First-principles data

| crystal | space group | case | method | remark | transverse speed of sound in a polycrystal [km/s] | elastic Debye temperature [K] |
|---|---|---|---|---|---|---|
| MnGeF₆ | P1̄, no. 2 | - | r2SCAN | - | 2.568 | 358.0 |
| Ni₅AuIn₂ | I4/mmm, no. 139 | with the lattice vectors of CoNi₅In₂ | HSE06 | doubtful: it relaxed to a cell whose proportions differ from the given one's by over 8% | 1.959 | 278.3 |
| Hf₂ZrRu₉C₃ | P3̄m1, no. 164 | - | SevenNet-l3i5 (machine-learned potential) | - | 2.611 | 365.9 |
| ordered Ga₀.₂₅Al₀.₇₅N | Cm, no. 8 | - | r2SCAN | - | 5.619 | 843.8 |
| MgTaIr₂ | Pmmm, no. 47 | - | r2SCAN | - | 2.521 | 335.7 |
| AlB2P2Sb | P3m1 | - | HISS | - | 4.773 | 616.5 |
| Ca₄NSbTe | Cmcm, no. 63 | - | PBEsol | - | 2.848 | 320.2 |
| Ca₂RuPt₃ | R3̄m, no. 166 | - | PBEsol | - | 2.437 | 309.5 |
| Ta₄V₄Ga₃Ge | P2/m, no. 10 | - | r2SCAN | - | 3.214 | 430.4 |
| Ag2MnPbTe4 | I-42m | - | PBEsol | - | 0.992 | 105.8 |
| Ca₄AgPd₃Zn₂ | C2, no. 5 | - | PET-OMat-S (machine-learned potential) | - | 2.035 | 240.5 |
| TaNb₅N₆ | P6̄, no. 174 | - | HSE06 | - | 4.690 | 691.5 |
| ordered Ta₀.₇₅Nb₀.₂₅Rh₃ | Im3̄m, no. 229 | - | MACE-MPA-0 (machine-learned potential) | - | 3.365 | 453.6 |
| Ba2H2BrCl3 | Pm | - | PBEsol | - | 1.721 | 197.1 |